We ran HSE on Hf replacing Sc in Sc40O60 glass (average over sites) (remark: this method failed its lab check; a learned potential made the glass; the carrier often lies away from the defect) and found that its transition level ε(+/-) measured from the VBM is 4.88 eV and its transition level ε(+/-) measured down from the CBM is 0.60 eV.
When Y replacing Sr in Sr2O(CN2) [R-3m, #166] is calculated with r²SCAN with HSE06 band edges (remark: further charges may be stable), the transition level ε(+/-) measured from the VBM is 4.61 eV and the transition level ε(+/-) measured down from the CBM is 0.30 eV.
When O replacing Te in altaite (PbTe) is calculated with r²SCAN+rVV10 with HSE06 band edges, the transition level ε(0/2-) measured from the VBM is 1.02 eV and the transition level ε(0/2-) measured down from the CBM is 0.13 eV.
We ran HSE on interstitial H in Ba2Hf3O8 [C2/m, #12] and found that its transition level ε(+/-) measured from the VBM is 3.90 eV and its transition level ε(+/-) measured down from the CBM is 1.80 eV.
We ran r²SCAN with HSE06 band edges on Mg vacancy in CaMg(AsO4)F [C2/c] and found that its transition level ε(-/2-) measured from the VBM is 2.26 eV and its transition level ε(-/2-) measured down from the CBM is 4.06 eV.
When N replacing O in SrVO2(SeO3)F [Pbca, #61] (Wyckoff site 8c, atomic coordinates 0.23, 0.04, 0.06) is calculated with HSE (remark: further charges may be stable), the transition level ε(+/0) measured from the VBM is 2.14 eV, the transition level ε(+/0) measured down from the CBM is 2.35 eV, the transition level ε(0/-) measured from the VBM is 2.21 eV and the transition level ε(0/-) measured down from the CBM is 2.27 eV.
We ran HSE on Ga replacing Ti in rutile TiO2 [P42/mnm, #136] (remark: sensitive to the host's soft mode) and found that its transition level ε(+/0) measured from the VBM is 0.26 eV, its transition level ε(+/0) measured down from the CBM is 3.12 eV, its transition level ε(0/-) measured from the VBM is 0.29 eV and its transition level ε(0/-) measured down from the CBM is 3.09 eV.
When antisite K on the Cd sublattice in K2CdO2 [Pbcn, #60] is calculated with r²SCAN with HSE06 band edges (remark: further charges may be stable), the transition level ε(0/-) measured from the VBM is 1.29 eV and the transition level ε(0/-) measured down from the CBM is 1.44 eV.
When Si replacing As in SrZn2(AsO4)2 [P21/c, #14] (Wyckoff 4e, x = 0.06, y = 0.08, z = 0.75) is calculated with r²SCAN with HSE06 band edges (remark: further charges may be stable), the transition level ε(0/-) measured from the VBM is 2.04 eV and the transition level ε(0/-) measured down from the CBM is 3.04 eV.
We ran HSE on Ba replacing Cs in Cs2RbInP2 [Ibam, #72] and found that its transition level ε(+/0) measured from the VBM is 1.53 eV and its transition level ε(+/0) measured down from the CBM is 0.03 eV.
When antisite Se on the Si sublattice in La3AgSiSe7 [P63, #173] is calculated with r²SCAN with HSE06 band edges, the transition level ε(2+/+) measured from the VBM is 0.21 eV, the transition level ε(2+/+) measured down from the CBM is 2.15 eV, the transition level ε(+/0) measured from the VBM is 0.55 eV, the transition level ε(+/0) measured down from the CBM is 1.81 eV, the transition level ε(0/-) measured from the VBM is 1.50 eV and the transition level ε(0/-) measured down from the CBM is 0.86 eV.
When antisite Sc on the W sublattice in Sc2WO6 [P42/mnm, #136] is calculated with r²SCAN with HSE06 band edges (remark: further charges may be stable), the transition level ε(2-/3-) measured from the VBM is 0.94 eV and the transition level ε(2-/3-) measured down from the CBM is 2.99 eV.
We ran r²SCAN with HSE06 band edges on Sb on Ge's site in Ag2HgGeS4 [I-42m] and found that its transition level ε(+/0) measured from the VBM is 1.15 eV and its transition level ε(+/0) measured down from the CBM is 0.08 eV.
When N replacing O in SrCuSbOSe2 [P21/m, #11] is calculated with DD-RSH-CAM, the transition level ε(0/-) measured from the VBM is 0.06 eV and the transition level ε(0/-) measured down from the CBM is 2.06 eV.
We ran HSE on O vacancy in Ba4AgAuO6 [Cmcm] (site 8f at 0 0.27 0.61) (remark: further charges may be stable) and found that its transition level ε(+/0) measured from the VBM is 0.95 eV and its transition level ε(+/0) measured down from the CBM is 2.11 eV.
When interstitial H in LiTbSe2 [R-3m, #166] is calculated with DD-RSH-CAM (remark: 4f levels left out), the transition level ε(+/-) measured from the VBM is 1.70 eV and the transition level ε(+/-) measured down from the CBM is 0.96 eV.
When interstitial H in ordered Ba0.5Sr0.5CuSeF [P4mm, #99] is calculated with r²SCAN with HSE06 band edges, the transition level ε(+/0) measured from the VBM is 0.95 eV and the transition level ε(+/0) measured down from the CBM is 1.58 eV.
When Cr replacing Sn in Ca2TiSnSi2O10 [P-1, #2] is calculated with r²SCAN with HSE06 band edges, the transition level ε(2+/+) measured from the VBM is 0.76 eV, the transition level ε(2+/+) measured down from the CBM is 4.29 eV, the transition level ε(+/0) measured from the VBM is 1.95 eV, the transition level ε(+/0) measured down from the CBM is 3.10 eV, the transition level ε(0/-) measured from the VBM is 2.63 eV and the transition level ε(0/-) measured down from the CBM is 2.42 eV.
When interstitial Cl in Al42.86O42.86N14.29 glass (average over sites) is calculated with HSE (remark: this method failed its lab check in oxides; a learned potential made the glass), the transition level ε(+/0) measured from the VBM is 1.58 eV, the transition level ε(+/0) measured down from the CBM is 2.99 eV, the transition level ε(0/-) measured from the VBM is 1.25 eV and the transition level ε(0/-) measured down from the CBM is 3.32 eV.
When a N-vacancy complex in diamond-cubic Ge is calculated with r²SCAN, the transition level ε(0/-) measured from the VBM is 0.05 eV, the transition level ε(-/2-) measured from the VBM is 0.26 eV and the transition level ε(2-/3-) measured from the VBM is 0.47 eV.
We ran HSE on the Ba vacancy in BaCO3 [Pmmn, #59] and found that its transition level ε(0/2-) measured from the VBM is 1.03 eV and its transition level ε(0/2-) measured down from the CBM is 5.45 eV.
When interstitial O in SbPO4 [P21/m, #11] is calculated with DD-RSH-CAM, the transition level ε(2+/0) measured from the VBM is 1.49 eV and the transition level ε(2+/0) measured down from the CBM is 5.38 eV.
We ran r²SCAN with HSE06 band edges on Cl on O's site in B6O [R-3m] (remark: further charges may be stable) and found that its transition level ε(+/0) measured from the VBM is 2.70 eV and its transition level ε(+/0) measured down from the CBM is 0.11 eV.
We ran DD-RSH-CAM on interstitial N in rock-salt YN and found that its transition level ε(0/-) measured from the VBM is 0.82 eV and its transition level ε(0/-) measured down from the CBM is 0.27 eV.